Crystal; Symmetry; Functional; Result
orthorhombic GeZr2SiO8; Imm2; rigid-ion Morse (force field); cell volume V (48 atoms) 520.1 Å³
hexagonal NaNbSe2; P63/mmc; LDA; "cell volume V 154.4 Å³; number of atoms in the cell 8"
orthorhombic iridium monoboride; Cmcm; HSE06; "cell volume V 89.49 Å³; number of atoms in the cell 8"
high-temperature trivanadium pentoxide; C2/c; CHGNet 0.3.0 (machine-learned potential); cell volume V (Z = 4) 346.1 Å³
FeTlAs; Cmme; r2SCAN+rVV10; "cell volume V 262.8 Å³; number of formula units Z 4; volume per atom 21.90 Å³"
tetragonal Hf16Ni31InAl16; I-4m2; r2SCAN; "cell volume V 1789 Å³; number of atoms in the cell 128; volume per atom 13.98 Å³"
rhombohedral BiTlF6; R-3; PET-MAD-S 1.6 (machine-learned potential); "cell volume V (hexagonal axes) 403.3 Å³; number of formula units Z 3"
tetragonal Ca2Pd5Ga2Al; P4/mbm; r2SCAN; "cell volume V (20 atoms) 348.4 Å³; volume per atom 17.42 Å³"